C8H12Cl6CuN4S2 (space group P-1) / r2SCAN+rVV10 / energy above hull 183 meV/atom / cohesive energy 4.14 eV/atom / density 1.91 g/cm³
CuCr(PO4)2 (space group P21/m), at 600 K / r2SCAN+U / frequency below which heat is carried in 100 nm grains (50%) 88 cm-1 / frequency below which heat is carried in 100 nm grains (90%) 205 cm-1
lithium yttrium tantalum oxide (Li₄YTaO₆) (space group C2) / r2SCAN meta-GGA / energy above hull 63 meV/atom / cohesive energy 5.77 eV/atom / density 5.15 g/cm³ / formation energy with spin-orbit coupling -2.813 eV/atom
MgHg2S3 (space group Imm2) / AMSET without the carriers' screening of phonons (r2SCAN's bands fitted to HSE06's, with spin-orbit coupling) / share of polar phonons in the pure crystal's scattering of holes at 600 K 93 % / ratio of the best axis's peak power factor with holes at 600 K by AMSET to the worst axis's at that doping 1.7 / peak power factor with holes at 600 K by AMSET along the best axis 12.5 μW/(cm K²) / conductivity with 10¹⁹ holes per cm³ at 600 K by AMSET 8 S/cm / mobility with 10¹⁹ holes per cm³ at 600 K by AMSET 5 cm²/(V s)
LaGdOs₂P₂O₂ (space group P4mm) / r2SCAN meta-GGA / net magnetic moment 0.0 μB/atom
Ti₄GeN₃ (space group P6₃/mmc) / phonons alone in r2SCAN, at 300 K / mean free path of electrons at 300 K in r2SCAN 3.9 nm
barium cadmium aluminum oxide (Ba₂CdAl₂O₆) (space group C2/m) / r2SCAN+D3(BJ)-ATM (remark: without LO-TO splitting) / highest zone-center phonon frequency 930 cm-1
K-Sr-Mg-Bi compound K₂SrMgBi₂ (space group P-4m2) / MACE-MPA-0 (machine-learned potential) (remark: without LO-TO splitting) / highest zone-center phonon frequency 168 cm-1
potassium magnesium hydride (K₂MgH₄) (space group I4/mmm) / r2SCAN meta-GGA / field gradient Vzz (K) 0.012 ×10²¹ V/m² / field gradient's asymmetry (K) 0.00 / quadrupole coupling size (K) 0.018 MHz / highest NQR line (K) 0.009 MHz / field gradient Vzz (Mg) -0.59 ×10²¹ V/m² / field gradient's asymmetry (Mg) 0.00
yttrium ruthenium iridium phosphide (Y₂RuIr₃P₄) (space group P-4m2) / r2SCAN meta-GGA / elastic constant (C11) 286 GPa / elastic constant (C12) 168 GPa / elastic constant (C13) 137 GPa / elastic constant (C33) 333 GPa / elastic constant (C44) 76.7 GPa / elastic constant (C66) 98.4 GPa
Ni15RhGe4 (space group P4/mmm) / r2SCAN meta-GGA / density 9.49 g/cm³ / energy above competing phases 38 meV/atom / cohesive energy 4.71 eV/atom / states at Fermi level 0.68 per eV per atom
thallium holmium telluride (TlHoTe₂) (space group R-3m) / r2SCAN+rVV10 / electron density of states mass 2.9 m_e / effective density of conduction states at 300 K 1.3e+20 per cm³ / distance to the next conduction band 0.47 eV / hole mass 0.22 m_e / hole density of states mass 0.22 m_e / effective density of valence states at 300 K 2.5e+18 per cm³
thorium selenide (ThSe₂) (space group Pnma), at 300 K / r2SCAN+rVV10 / cubic forces at classical thermal displacements percent of harmonic 16 / four phonon percent of heat carrying phonons scattering 8 / tunnelling percent of conductivity 9
AlB₄N₅ (space group Imm2) / mTASK / mean electron effective mass 0.36 m_e
Pt-Cu-Zn compound PtCu₂Zn (space group P4/mmm) / r2SCAN meta-GGA / states at Fermi level with spin-orbit coupling 0.20 per eV per atom / cohesive energy with spin-orbit coupling 3.92 eV/atom
Sr₇GeN₆ (space group Pbcn), strontium-site vacancy, site 8d at 0.04 0.24 0.52 / r2SCAN with HSE06 band edges / zero phonon line (electron capture at charge -1) 1.15 eV / relaxation energy (electron capture at charge -1) 0.37 eV / mean phonon energy (electron capture at charge -1) 45 meV / lower bound on the Huang Rhys factor (electron capture at charge -1) 8.3 / classical barrier to nonradiative capture (electron capture at charge -1) 0.40 eV / emission peak if radiative (electron capture at charge -1) 0.77 eV
Sr-Co-Ir compound Sr₂CoIr (space group R3m) / r2SCAN+rVV10 / states at the Fermi level 0.60 per eV per atom
BaCa2Sb2 (space group P-3m1) / r2SCAN + spin-orbit coupling (remark: The undoped crystal's own electrons and holes change the coefficient by 10 μV/K or more up to 10¹⁸ per cm³ at 900 K, and the second set's often at heavier doping and lower temperature too. Those values hang on the gap, and on giving electrons and holes the same relaxation time. r2SCAN usually makes a gap too narrow. HSE06 gives these bands a gap of 1.62 eV) / undoped carriers of each sign (900 K) 3.5e+16 per cm³
K2AgPdF6 (space group Fm-3m) / r2SCAN meta-GGA / Curie temperature 378 K / mean field temperature 459 K / Curie Weiss temperature 459 K / magnon bandwidth 297 meV
CdSb₂O₆ (space group P-31m), at 300 K / r2SCAN meta-GGA / frequency below which heat is carried (50%) 74 cm-1 / frequency below which heat is carried (90%) 279 cm-1
Zr-Ti-Rh compound Zr₂TiRh₅ (space group Pbam) / r2SCAN meta-GGA / colour CIELAB (L*) 77 / colour CIELAB (a*) 0.00 / colour CIELAB (b*) 2 / colour CIELAB (C*) 2
Sr2SmSbO6 (space group P21/c), O vacancy, site 4e at 0.18 0.03 0.27 / r2SCAN with HSE06 band edges (remark: further charges may be stable; 4f levels left out) / transition level above valence band (+2/+1) 2.80 eV / transition level below conduction band (+2/+1) 2.83 eV / transition level above valence band (+1/0) 2.84 eV / transition level below conduction band (+1/0) 2.79 eV
zinc-blende GaAs (space group F-43m), migration of the hafnium interstitial, 1+ charge state, unpaired electrons: 3 / HSE06 hybrid DFT (remark: The search reached its limit of time before it had tried every likely hop, so a lower path is likelier than usual; If the spin changes on the way, to 1 unpaired electrons, the barrier in r2SCAN could be as low as 0.88 eV) / migration barrier (in all three dimensions) 1.88 eV
Zn2WMoN4 (space group P-6m2) / r2SCAN meta-GGA / electronic permittivity 12.7 / ionic permittivity 17.3 / refractive index 3.57 / birefringence 0.813 / reflectance below the gap 0.316 / electronic polarisability 14.9 Å³ per formula unit